First-principles data

Calculations on ZnPt$_4$Cr (P4/mmm, no. 123) with PBEsol (remark: not the ground state) yield a volume of the conventional unit cell of 84.07 Å³, a number of atoms in the cell of 6 and a volume per atom of 14.01 Å³.
Calculations on FeGeSi$_{30}$ (P1, no. 1) with r2SCAN yield a cell volume (Z = 1) of 641.3 Å³.
Calculations on PtSbS (Pca2$_1$, no. 29) with r2SCAN yield a volume of the unit cell of 250.8 Å³, a number of atoms in the cell of 12 and a volume per atom of 20.90 Å³.
With r2SCAN, we obtain for BaLaBS4 (C2/m) a unit-cell volume (Z = 4) of 689.1 Å³ and a volume per atom of 24.61 Å³.
With r2SCAN, we obtain for BeY$_2$Si$_2$ (Pmm2, no. 25) a volume of the conventional unit cell (20 atoms) of 385.2 Å³.
With r2SCAN, we obtain for Na$_2$O (Pn-3m, no. 224) a volume of the unit cell of 124.4 Å³ and a number of atoms in the cell of 6.
With r2SCAN, we obtain for rock-salt ZnTe (Fm-3m) a unit cell volume (8 atoms) of 188.3 Å³.
Calculations on Ba$_2$P (P-3m1, no. 164) with r²SCAN+rVV10 yield a volume of the unit cell of 150.4 Å³ and a number of formula units Z of 1.
Calculations on NiPd$_2$RuGe$_2$ (P4$_2$/nmc, no. 137) with r2SCAN yield a volume of the unit cell (Z = 2) of 173.1 Å³.
With rVV10, we obtain for ThCaI$_6$ (C2/m, no. 12) a conventional cell volume (Z = 2) of 703.2 Å³ and a volume per atom of 43.95 Å³.
With r2SCAN, we obtain for Sn$_3$Co$_2$Sc$_3$ (Cmcm, no. 63) a cell volume (32 atoms) of 623.0 Å³.
Calculations on NbO$_5$P (P4/n, no. 85) with r2SCAN yield a unit cell volume of 169.1 Å³ and a number of atoms in the cell of 14.
Calculations on Mg$_2$CuAg (P4/mmm, no. 123) with PBE yield a cell volume (Z = 1) of 68.50 Å³ and a volume per atom of 17.12 Å³.
Calculations on Ta$_2$Ag$_3$Cs$_6$SbTe$_{12}$ (Fddd, no. 70) with r²SCANh yield a conventional cell volume of 8173 Å³ and a number of formula units Z of 8.
With PBEsol, we obtain for AlFe$_2$Si (P4/mmm, no. 123) a cell volume (4 atoms) of 43.06 Å³.
Calculations on C$_{12}$H$_{16}$O$_5$ (P-1, no. 2) with r²SCAN+rVV10 yield a unit-cell volume of 565.0 Å³ and a number of atoms in the cell of 66.
With PBE+D3(BJ), we obtain for Pb$_2$CGe (P3m1, no. 156) a cell volume of 101.7 Å³ and a number of atoms in the cell of 4.
With PBEsol, we obtain for In$_4$HgP$_4$Se (R3m, no. 160) a unit-cell volume (hexagonal axes, Z = 3) of 779.5 Å³ and a volume per atom of 25.98 Å³.
With PBEsol, we obtain for Hf$_7$CN$_6$ (R-3m, no. 166) a unit cell volume (hexagonal axes) of 481.0 Å³ and a number of atoms in the cell of 42.
With PET-OMAD-S (machine-learned potential), we obtain for anatase-type SnO$_2$ a unit cell volume (12 atoms) of 164.7 Å³.
With r2SCAN, we obtain for Hg$_2$BaF$_8$ (I422, no. 97) a volume of the unit cell (22 atoms) of 400.2 Å³.
Calculations on InS (R-3m) with LDA yield a volume of the unit cell (hexagonal axes, Z = 6) of 302.9 Å³.
With PBEsol+D3(BJ), we obtain for ZnSr$_2$SeO$_6$ (Fm-3m, no. 225) a unit cell volume (Z = 4) of 450.1 Å³.
With PBEsol, we obtain for κ-Co3AlC (Pm-3m) a cell volume V of 50.31 Å³, a number of formula units Z of 1 and a volume per atom of 10.06 Å³.